Simulation summary

We ran r2SCAN on YMgAgAu (F4̄3m) and found that its real permittivity ε′ at 633 nm is -8.6 and its imaginary permittivity ε″ at 633 nm is 5.1.
When Mg₂Ni (I4/mcm) is calculated with r2SCAN (remark: doubtful), the DOS within ~0.2 eV of EF is 0.331 states/eV per atom.
We ran r2SCAN on CsTlRu₂O₈ (C2/m) and found that its magnitude of ms(Ru) with SOC is 0.38 μB.
We ran LDA on LiBSe₂ (I4̄2d) (ε_[001] = -0.5%, uniaxial) and found that its hole conductivity effective mass (directional harmonic mean) is 0.355 m0, its median energy of optical excitations is 5.804 eV, its strain energy is 0.047 meV/atom and its stress along the uniaxial loading direction (positive for tension) is -0.155 GPa.
We ran the study of a defect in HSE06 (with r2SCAN+rVV10's lattice and size correction) on S vacancy in MgHgS2 (I-42d) and found that its donor ionisation energy EC − ED calculated with HSE06 is 1.00 eV and its depth of the deepest anion vacancy level from the nearest band edge (HSE06) is 1.00 eV.
When TiNiPtGa (I-4m2) is calculated with r2SCAN, the titanium electric field gradient (Vzz) is 1.22 ×10²¹ V/m², the asymmetry parameter of the electric field gradient at Ti is 0.00, the magnitude of CQ(Ti) is 7.29 MHz, the frequency of the uppermost Ti NQR line is 1.56 MHz, the nickel electric field gradient (Vzz) is -4.28 ×10²¹ V/m² and the asymmetry parameter of the electric field gradient at Ni is 0.00.
When Y₂NbVO₈ (I4̄m2) (biaxially strained by +1% in the (110) plane, cell otherwise fixed) is calculated with PET-OMAD-S (machine-learned potential), the strain energy is 2.569 meV/atom and the avg. in-plane stress (+ = tension) is 2.934 GPa.
When HfV₂TiN₂ (Pm) is calculated with SevenNet-l3i5 (machine-learned potential) (remark: doubtful: it relaxed to a cell whose proportions differ from the given one's by over 8%), the bulk modulus K is 222 GPa.
We ran r2SCAN on AgSnGaF₆ (P312) (external pressure of 15 GPa) and found that its lowest Γ-point phonon frequency excluding acoustic modes (imaginary reported as negative) is -143.1 cm-1, its direction-averaged optical dielectric constant is 3.372 and its polarization-averaged long-wavelength refractive index is 1.836.
When LaZnGa₂Al (I4̄m2) is calculated with r2SCAN, the real permittivity ε′ at 633 nm is 1.6 and the imaginary permittivity ε″ at 633 nm is 25.
When Mg on Hf's site next to interstitial H in HfZrO4 (Pc) (an ordered alloy) is calculated with HSE06 (remark: the host may rearrange around Mg_Hf–H_i(+2); a lower state of Mg_Hf–H_i(+2) may be missing; shallow levels aren't counted), the highest stable charge state q_max is 2 e.
We ran PBEsol on FeB-type MnB (Pnma) and found that its a-axis resistivity at 300 K is 28 μΩ·cm, its ρb(300 K) is 34 μΩ·cm and its c-axis resistivity at 300 K is 18 μΩ·cm. Experiment gives it a resistivity of 57 μΩ cm (293 K).
We ran HSE06+BSE on a sheet of CdI2-type SiS2 (P-3m1) (2 layers) and found that its ground-state direct-exciton binding energy is 0.618 eV and its energy of the first bright exciton is 2.524 eV.
We ran HSE06+SOC on p-type transport in antifluorite Mg₂C and found that its peak relaxation-time-normalized power factor at 300 K is 40 ×10¹⁰ W/(m K² s), its peak relaxation-time-normalized power factor at 600 K is 92 ×10¹⁰ W/(m K² s) and its peak relaxation-time-normalized power factor at 900 K is 140 ×10¹⁰ W/(m K² s).
When the Mg 2p level in MgZn₃Se₄ (P4̄3m) (reference: magnesium, in space group 194) is calculated with r2SCAN, the VBM-referenced binding energy (BE) is 49.32 eV, the core-level shift (CLS) is -0.18 eV, the ΔBE (initial-state contribution) is -1.39 eV and the screening contribution to ΔEB is 1.21 eV.
When Ho on Te's site in ZnMoTeO6 (P21212) is calculated with HSE06 (remark: 4f levels left out), the (+1/-1) level relative to the valence band maximum is 1.37 eV and the (+1/-1) level's depth below the conduction band minimum is 2.76 eV.